First-principles data

* CuMg2TeO6 (P1, no. 1): r2SCAN+U volume 11 Å³ per atom
* Sr2YSbO6 (Fm-3m, no. 225): r2SCAN r2SCAN gap without the coupling 4.61 eV
* La2Pd2Pb (P4/mbm, no. 127): r2SCAN energy of formation -0.9 eV per atom
* SrRu2Ga5 (Immm, no. 71): PBEsol+DMFT largest lasting moment of a d shell in the paramagnet 0.089 μB, largest instantaneous moment of a d shell 1.431 μB, mass enhancement of the quasiparticles 1.093
* Au(111)/HfTe3(101) interface, lattice match 3: r2SCAN+rVV10 work of separation 0.981 J/m², shortest distance across 2.67 Å, contact potential 0.485 eV
* BaMgSi (P63/mmc, no. 194): r2SCAN lowest optical phonon at the zone centre (negative if imaginary) 64.21 cm⁻¹
* Fe(110)/TiAl3(101) interface: r2SCAN+rVV10 work of separation 4.06 J/m², shortest distance across 2.37 Å, contact potential 0.40 eV
* LiPdGa (P-3m1): r2SCAN interband ε2 (0.5 eV) 17, interband ε2 (0.75 eV) 16, interband ε2 (1 eV) 18, interband ε2 (1.25 eV) 16, interband ε2 (1.5 eV) 17, interband ε2 (2 eV) 8.7
* CsRb2Ca2Br7 (I4/mmm, no. 139): r2SCAN+rVV10 mean Bader charge (Cs) 0.87 e, mean Bader charge (Rb) 0.88 e, mean Bader charge (Ca) 1.54 e, mean Bader charge (Br) -0.82 e
* Ba2MgGe2O7 (P-421m, no. 113): the Bethe-Salpeter equation (on r2SCAN's bands, from G0W0's gap), with any spin-orbit correction photon energy of the first bright exciton, with its try's spin-orbit shift 5.99 eV
* monoclinic HfO2, silicon–zirconium defect pair (SiHf–ZrHf): r2SCAN (remark: some electrons of Si_Hf–Zr_Hf(-2) may be the host's own) transition level above valence band (-1/-2) 4.30 eV
* ZrPtGa2 (Cmcm): r2SCAN elastic constant (C44) 55.1 GPa, elastic constant (C55) 101 GPa, elastic constant (C66) 59.3 GPa
* ZrCu2 (P6/mmm, no. 191): r2SCAN mean Bader charge (Zr) 1.35 e, mean Bader charge (Cu) -0.68 e
* ordered CdAlSi0.5Ge0.5O4F (C2, no. 5), uniaxial strain ∥ [010]: -2.4%: DSH calculated band gap 6.3 eV
* ordered NiIn0.5Al0.5 (P63/mmc, no. 194): r2SCAN unscreened plasma energy of free electrons 5.96 eV, least unscreened plasma energy over polarisations 5.43 eV, lowest plasmon 14.51 eV, sunlight absorbed by an opaque piece 43 %, daylight through a 10 nm film 34 %, width of hyperbolic range 0.00 eV
* Ir4Ni (R-3m, no. 166), biaxially strained by -1% in the (0001) plane: PET-OMat-S (machine-learned potential) (remark: without LO-TO splitting) top optical phonon 251 cm⁻¹
* ordered Cd0.2Zn0.8O (I-4m2, no. 119), conduction electrons: r2SCAN with spin–orbit coupling (remark: The undoped crystal's own electrons and holes change the coefficient by 10 μV/K or more up to 10¹⁸ per cm³ at 900 K, and the second set's often at heavier doping and lower temperature too. Those values hang on the gap, and on giving electrons and holes the same relaxation time. r2SCAN usually makes a gap too narrow. HSE06 gives these bands a gap of 1.88 eV) highest power factor over relaxation time (300 K) 1.5 ×10¹⁰ W/(m K² s), highest power factor over relaxation time (600 K) 4.1 ×10¹⁰ W/(m K² s), highest power factor over relaxation time (900 K) 7.5 ×10¹⁰ W/(m K² s)
* BaCrF6 (R-3m, no. 166), AFM stacking of FM (10-11) layers: r2SCAN (remark: doubtful: the run may have ended in a false, metastable or unconverged electronic or spin state) energy relative to the ferromagnetic start 12.37 meV per Cr atom
* NaV2O4 (C2/c): r2SCANh calculated least direct gap 1.16 eV
* Mg2Au4GaSn (R-3m, no. 166): r2SCAN volume 18 Å³ per atom
* TiCoIrAl (Pmmm, no. 47): PET-OMat-S (machine-learned potential) lowest optical phonon at the zone centre (negative if imaginary) 137.6 cm⁻¹
* Ta5Ni4As4 (I4/m, no. 87): r2SCAN permittivity at 633 nm (ε1) 5.2, permittivity at 633 nm (ε2) 22
* LaCuSe2 (P21/c): r2SCAN shifted to the HSE06 gap refractive index at long wavelengths 2.93, electronic permittivity 8.58, refractive index at 589 nm 3.38, birefringence at long wavelengths 0.131, birefringence at 589 nm 0.328, onset of direct absorption at 1 per μm 1.79 eV
* GaAlPSb (Cm), (010) surface, 8.2 Å film: HISS surface ionization energy 5.5 eV
* ZnNi2AuN (P4/mmm, no. 123): PET-OMat-S (machine-learned potential) (remark: without LO-TO splitting) top optical phonon 527 cm⁻¹
* Pd2AgHg (P4/mmm, no. 123): PBEsol volume 16 Å³ per atom
* Y2Ge2O7 (C2/m): PBEsol (remark: without LO-TO splitting) top optical phonon 934 cm⁻¹
* Ba2Ge2Bi (P4/mbm, no. 127): r2SCAN+rVV10 resistivity times mean free path along worst axis 42.7 ×10⁻¹⁶ Ω m²
* RbYMo2O8 (P-3m1, no. 164): r2SCAN with spin–orbit coupling valence spin splitting 0.00 meV, valence spin splitting coefficient α 0.00 eV Å, conduction spin splitting 0.00 meV, conduction spin splitting coefficient α 0.00 eV Å
* RbHgFe2Cl8 (C2/m, no. 12): r2SCAN+U+rVV10 energy of formation -1.1 eV per atom
* C12H24N6O6S4 (P-1, no. 2): HSE06 calculated band gap 4.4 eV
* TmCrTeO6 (P-31c): r2SCAN+U energy of formation -2.4 eV per atom